[r2SCAN-L] In-Ti-Pt compound InTiPt₆ [P4/mmm, no. 123]: density of states within about 0.2 eV of the Fermi level = 0.551 states/eV per atom
[GGA-PBEsol] yttrium palladium germanide Y₂PdGe [Amm2, no. 38]: lowest optical phonon at the zone centre (negative if imaginary) = 92.32 cm⁻¹, electron-phonon coupling constant λ = 0.278, electrons' mean free path at 300 K = 5.617 nm
[r²SCAN] KScF₄ (potassium tetrafluoroscandate) [C2/m, no. 12]: electronic permittivity = 2.04, ionic permittivity = 5.18, refractive index = 1.43, birefringence = 0.011, reflectance below the gap = 0.031, electronic polarisability = 6.15 Å³ per formula unit
[r²SCAN] Er3Co2Ge4 [C2/m]: formation energy = -0.73 eV per atom
[r²SCAN] Nd3 O12 Sb5 [I4̄3m, no. 217]: mean on site force constant (Nd) = 224 N/m, mean on site force constant (Sb) = 308 N/m, mean on site force constant (O) = 176 N/m
[N12-SX] cesium copper rhodium chloride CsCu₂RhCl₆ [R3̄, no. 148], under 6 GPa: calculated band gap = 2.23 eV
[r²SCAN] Sc-Hf-Al compound Sc₅HfAl₄ [P4/mmm, no. 123] (remark: metallic, and in good metals electrons carry most of the heat): bulk over shear modulus = 1.99, longitudinal sound speed = 5.68 km/s, transverse sound speed = 3.12 km/s, mean sound speed = 3.47 km/s, Debye temperature = 381 K, minimum lattice thermal conductivity = 0.90 W/(m K)
[r²SCAN] La-Sc-Zn compound LaScZn₄ [P6/mmm, no. 191]: quadrupole coupling size (Sc) = 0.900 MHz, highest NQR line (Sc) = 0.193 MHz, field gradient Vzz (Zn) = 4.81 ×10²¹ V/m², field gradient's asymmetry (Zn) = 0.00, quadrupole coupling size (Zn) = 14.2 MHz, highest NQR line (Zn) = 4.26 MHz
[r2SCAN + SOC] CrGa4 [Im-3m], electrons (remark: The undoped crystal's own electrons and holes change the coefficient by 10 μV/K or more up to 10²⁰ per cm³ at 300 K, up to 10²⁰ at 600 K and up to 10²⁰ at 900 K, and the second set's often at heavier doping and lower temperature too. Those values, of which some even have their sign reversed, hang on the overlap, and on giving electrons and holes the same relaxation time. HSE06 gives these bands no gap): Seebeck coefficient at 600 K (doping 1e+18 per cm³) = 26 μV/K, Seebeck coefficient at 600 K (doping 1e+19 per cm³) = 25 μV/K, Seebeck coefficient at 600 K (doping 1e+20 per cm³) = 16 μV/K, Seebeck coefficient at 600 K (doping 1e+21 per cm³) = -36 μV/K
[r²SCAN] YPt6Al [P4/mmm]: states at the Fermi level = 0.68 per eV per atom
[r2SCAN + SOC] calcium tin telluride CaSn₄Te₅ [I4/mmm, no. 139], p-type conduction (remark: The undoped crystal's own electrons and holes change the coefficient by 10 μV/K or more up to 10¹⁹ per cm³ at 600 K and up to 10¹⁹ at 900 K, and the second set's often at heavier doping and lower temperature too. Those values hang on the gap, and on giving electrons and holes the same relaxation time. r2SCAN usually makes a gap too narrow. HSE06 gives these bands a gap of 0.32 eV): highest power factor over relaxation time (with a coefficient of at least 100 microvolt per K, 300 K) = 5.5 ×10¹⁰ W/(m K² s), highest power factor over relaxation time (with a coefficient of at least 100 microvolt per K, 600 K) = 42 ×10¹⁰ W/(m K² s)
[r2SCAN with HSE06 band edges] 15R-silicon carbide [R3m, no. 160], C monovacancy, 3a position with (x, y, z) = (0, 0, 0.32): zero phonon line (hole capture at charge +1) = 1.67 eV, relaxation energy (hole capture at charge +1) = 0.59 eV, mean phonon energy (hole capture at charge +1) = 63 meV, lower bound on the Huang Rhys factor (hole capture at charge +1) = 9.4, classical barrier to nonradiative capture (hole capture at charge +1) = 0.49 eV, emission peak if radiative (hole capture at charge +1) = 1.08 eV
[r2SCAN+rVV10] C₁₀H₁₄N₃NaO₅S [P1̄, no. 2]: energy above hull = 175 meV/atom, cohesive energy = 4.64 eV/atom, density = 1.64 g/cm³
[r2SCAN+rVV10] C₁₅H₁₂Br₂N₂ [P1̄, no. 2]: mean Bader basin volume (C) = 9.9 Å³, mean Bader basin volume (H) = 6.4 Å³, mean Bader basin volume (N) = 11.5 Å³, mean Bader basin volume (Br) = 36.0 Å³
[HSE06 + SOC] ruthenium silicide RuSi₂ [Cmce, no. 64], CB electrons: highest power factor over relaxation time (300 K) = 9.9 ×10¹⁰ W/(m K² s), highest power factor over relaxation time (600 K) = 28 ×10¹⁰ W/(m K² s), highest power factor over relaxation time (900 K) = 43 ×10¹⁰ W/(m K² s)
[RPBE] Ba3Ti3O8 [Cmcm], (001) surface, slab: large: adsorption energy of H by RPBE = -0.41 eV
[r²SCAN] TiPdZn2 [F-43m]: shear modulus = 36.6 GPa, Young's modulus = 101 GPa, Poisson ratio = 0.38, density = 8.17 g/cm³, hydrostatic bulk modulus = 144 GPa, universal anisotropy index = 9.6
[HSE06 + SOC] silver indium hafnium sulfide AgInHfS₄ [Imma, no. 74]: undoped conductivity over relaxation time (900 K) = 0.00044 ×10¹⁸ per Ω m s
[r²SCAN] La-Mg-Ag compound LaMg₅Ag₂ [Immm, no. 71]: superconducting gap = 0.020 meV, London penetration depth = 45 nm, coherence length = 5000 nm, Sommerfeld coefficient with phonon enhancement = 15 mJ/(K² mol of formula units), states of both spins at Fermi level = 0.57 per eV per atom, plasma energy = 5.1 eV
[r²SCAN] LuHfH4 [P4/mmm]: nearest neighbours (Hf–H) = 2.04 Å, nearest neighbours (Lu–H) = 2.14 Å
[r²SCAN] Lu6IrO12 [R-3]: thermal pressure at 300 K (a) = 3.8 MPa/K, thermal pressure at 300 K (b) = 3.8 MPa/K, thermal pressure at 300 K (c) = 3.7 MPa/K
[r²SCAN] Sc-Pd-Al compound ScPd₆Al₅ [Cmmm, no. 65]: colour CIELAB (L*) = 75, colour CIELAB (a*) = 1, colour CIELAB (b*) = 0.00, colour CIELAB (C*) = 1
[r2SCAN+rVV10] C₆H₆BFO₂ [P2₁/c, no. 14]: field gradient Vzz (B) = 3.07 ×10²¹ V/m², field gradient's asymmetry (B) = 0.41, quadrupole coupling size (B) = 3.02 MHz, highest NQR line (B) = 1.55 MHz, field gradient Vzz (F) = 27.2 ×10²¹ V/m², field gradient's asymmetry (F) = 0.16
[r2SCAN + SOC] Ti-V-Co compound Ti₂VCo₃ [P3̄m1, no. 164]: magnetic anisotropy constant = -0.13 MJ/m³, magnetic anisotropy energy = -0.015 meV per magnetic atom, spin magnetisation = 0.61 T